First-principles data

r²SCAN gives Ni3CuGe (space group Cmcm) an ε″ (interband, 3 eV) of 10 and an ε″ (interband, 5 eV) of 8.1. r²SCAN gives Sc2AsS (space group P63/mmc) an ε″ (interband, 0.5 eV) of 7.7, an ε″ (interband, 0.75 eV) of 17, an ε″ (interband, 1 eV) of 13, an ε″ (interband, 1.25 eV) of 7.3, an ε″ (interband, 1.5 eV) of 6.1 and an ε″ (interband, 2 eV) of 6.1. r²SCAN predicts that tetragonal AuBa2Ga4Zn3 (space group P-4m2) has an ε″ (interband, 3 eV) of 11 and an ε″ (interband, 5 eV) of 6.0. r²SCAN predicts that trigonal Ag2InMg7 (space group P3m1) has an ε″ (interband, 3 eV) of 6.5 and an ε″ (interband, 5 eV) of 1.5. r²SCAN predicts that orthorhombic Ba2Ni2Zn (space group Immm) has an ε″ (interband, 0.5 eV) of 33, an ε″ (interband, 0.75 eV) of 25, an ε″ (interband, 1 eV) of 25, an ε″ (interband, 1.25 eV) of 22, an ε″ (interband, 1.5 eV) of 16 and an ε″ (interband, 2 eV) of 13. r²SCAN predicts that rhombohedral Be17W2 (space group R-3m) has an ε″ (interband, 0.5 eV) of 71, an ε″ (interband, 0.75 eV) of 57, an ε″ (interband, 1 eV) of 38, an ε″ (interband, 1.25 eV) of 25, an ε″ (interband, 1.5 eV) of 19 and an ε″ (interband, 2 eV) of 15. r²SCAN predicts that tetragonal FeRu4Ti3 (space group P4/mmm) has an ε″ (interband, 3 eV) of 32 and an ε″ (interband, 5 eV) of 12. r²SCAN+rVV10 gives hexagonal NiSbSr (space group P6_3/mmc) an ε″ (interband, 3 eV) of 3.8 and an ε″ (interband, 5 eV) of 4.5. r²SCAN predicts that orthorhombic AlAuY (space group Pnma) has an ε″ (interband, 0.5 eV) of 46, an ε″ (interband, 0.75 eV) of 35, an ε″ (interband, 1 eV) of 33, an ε″ (interband, 1.25 eV) of 27, an ε″ (interband, 1.5 eV) of 21 and an ε″ (interband, 2 eV) of 16. r²SCAN predicts that orthorhombic Hf7ScZr2 (space group Cmmm) has an ε″ (interband, 3 eV) of 15 and an ε″ (interband, 5 eV) of 7.3. r²SCAN predicts that hexagonal Co3Ga2Sr (space group P6/mmm) has an ε″ (interband, 0.5 eV) of 37, an ε″ (interband, 0.75 eV) of 39, an ε″ (interband, 1 eV) of 33, an ε″ (interband, 1.25 eV) of 27, an ε″ (interband, 1.5 eV) of 19 and an ε″ (interband, 2 eV) of 13. r²SCAN gives orthorhombic Al3CaPt (space group Pnma) an ε″ (interband, 3 eV) of 14 and an ε″ (interband, 5 eV) of 6.7. r²SCAN gives monoclinic Au7Bi2Ga2Mg (space group C2/m) an ε″ (interband, 0.5 eV) of 138, an ε″ (interband, 0.75 eV) of 91, an ε″ (interband, 1 eV) of 55, an ε″ (interband, 1.25 eV) of 44, an ε″ (interband, 1.5 eV) of 30 and an ε″ (interband, 2 eV) of 16. r²SCAN+rVV10 predicts that tetragonal Cu2Se4V (space group P-42m) has an ε″ (interband, 3 eV) of 6.7 and an ε″ (interband, 5 eV) of 4.1. r²SCAN predicts that orthorhombic BrF2KPd (space group Cmcm) has an ε″ (interband, 3 eV) of 0.60 and an ε″ (interband, 5 eV) of 1.7. r²SCAN predicts that orthorhombic Al2Au5Y (space group Immm) has an ε″ (interband, 0.5 eV) of 78, an ε″ (interband, 0.75 eV) of 72, an ε″ (interband, 1 eV) of 44, an ε″ (interband, 1.25 eV) of 33, an ε″ (interband, 1.5 eV) of 28 and an ε″ (interband, 2 eV) of 14.